* CuAu4Al (Cmmm): DFT (r2SCAN) reflectivity at 450 nm 62 %, reflectivity at 550 nm 71 %, reflectivity at 633 nm 84 %, reflectivity at 650 nm 85 %
* Nb4InB2S (P-6m2): DFT (r2SCAN) shear modulus 112 GPa, E 274 GPa, Poisson's coefficient ν 0.22, theoretical density 7.29 g/cm^3, bulk modulus B 165 GPa, A^U 0.09
* CaAl2Si2O8 (P-3c1), at 300 K: DFT (r2SCAN) lattice thermal conductivity 9.4 W/(m K), phonon thermal conductivity of the isotopically pure crystal 9.5 W/(m K), lattice thermal conductivity at a grain size of 100 nm 6.8 W/(m K), lattice component of thermal diffusivity 4.6 mm²/s, isochoric heat capacity per unit volume 2.07 MJ/(m³ K), anharmonic phonon linewidth as a percentage of phonon frequency (weighted by heat capacity) 1.0; vs experiment: CaAl2Si2O8 (anorthite, P-1): thermal conductivity 1.68 W/(m K) (295 K)
* Pnma YFeO3(110) on P-31m PbSb2O6(11-20): r2SCAN+rVV10 W_sep 2.17 J/m2, shortest interatomic distance across the interface 1.92 Å, interface dipole -1.84 eV
* Pd2Zn3 (R-3m): DFT (r2SCAN) electric field gradient V_zz at Pd -6.00 ×10²¹ V/m², Pd-site field-gradient asymmetry parameter 0.00, abs(C_Q) for Pd 95.7 MHz, highest zero-field quadrupole resonance frequency of the Pd nuclei 28.7 MHz
* defect chalcopyrite CdAl2Te4, aluminum-site magnesium, site 2c at 0 0.5 0.25: r2SCAN+rVV10 with HSE06 band edges (remark: further charges may be stable) transition level ε(0/-) measured from the VBM 0.43 eV, transition level ε(0/-) measured down from the CBM 2.14 eV
* Cs2PrSmSe4 (P2/m): r2SCAN+rVV10 NN Sm–Se separation 2.95 Å, NN Pr–Se separation 2.99 Å, NN Cs–Se separation 3.57 Å
* ErSi2 (Cmcm): DFT (r2SCAN) g(E_F) 0.41 per eV per atom